{"formula": "rhombohedral GaCdPS", "sg": "#160", "case": "negative charge carriers (e⁻)", "xc": "r2SCAN + SOC", "Seebeck coefficient (1e+18 cm⁻³ doping, 600 K) [μV K⁻¹]": -326, "Seebeck coefficient (1e+19 cm⁻³ doping, 600 K) [μV K⁻¹]": -149, "Seebeck coefficient (1e+20 cm⁻³ doping, 600 K) [μV K⁻¹]": -66}
{"formula": "Ba3SrMg2Si4O14", "sg": "Cm", "case": "holes", "xc": "r2SCAN + SOC", "remark": "The holes are so heavy that they may hop rather than move in bands, which the calculation assumes", "Seebeck coefficient (1e+18 cm⁻³ doping, 900 K) [μV K⁻¹]": 861, "Seebeck coefficient (1e+19 cm⁻³ doping, 900 K) [μV K⁻¹]": 663, "Seebeck coefficient (1e+20 cm⁻³ doping, 900 K) [μV K⁻¹]": 464, "Seebeck coefficient (1e+21 cm⁻³ doping, 900 K) [μV K⁻¹]": 266}